Task: estimate the r²SCAN+rVV10 result for MoN₃Sc in Ama2.
Answer: unit cell volume (Z = 4) 259.3 Å³ and volume per atom 12.97 Å³

Q: What does PBE give for CNaO₂ in P2₁/c?
A: The unit cell volume (Z = 4) is 199.4 Å³ and the volume per atom is 12.46 Å³.

Q: What does r²SCAN+D3(BJ) give for CaSbAsO6 in P312?
A: The cell volume is 110.8 Å³ and the number of formula units Z is 1.

Task: estimate the PBE+D3(BJ) result for In in I4/mmm.
Answer: unit-cell volume (2 atoms) 52.63 Å³ and volume per atom 26.31 Å³

Task: estimate the HSE06 result for MoSi₂Ta₂ in P4/mbm.
Answer: volume of the conventional unit cell 151.1 Å³, number of atoms in the cell 10 and volume per atom 15.11 Å³

Q: What does PBE give for BaSrCuO3 in Imm2?
A: The unit cell volume is 196.2 Å³ and the number of formula units Z is 2.

Task: estimate the MACE-MPA-0 (machine-learned potential) result for Co₇Ni₃ in C2/m.
Answer: unit cell volume (20 atoms) 218.9 Å³

Q: What does r2SCAN give for Co₈N in P4/mmm?
A: The cell volume V (9 atoms) is 93.51 Å³.

Q: What does r2SCAN give for F₅K₃Sr in Cmc2₁?
A: The unit cell volume (Z = 4) is 616.0 Å³.

Task: estimate the r²SCAN+rVV10 result for AgCl₃Hg in R3c.
Answer: cell volume V (hexagonal axes) 720.3 Å³ and number of formula units Z 6

Task: estimate the HSE06 result for BeCdP₄PbSn in I4̄.
Answer: unit cell volume (16 atoms) 367.3 Å³ and volume per atom 22.95 Å³

Task: estimate the rev-vdW-DF2 result for Bi₂Te₃ in C2/m.
Answer: volume of the conventional unit cell (20 atoms) 681.6 Å³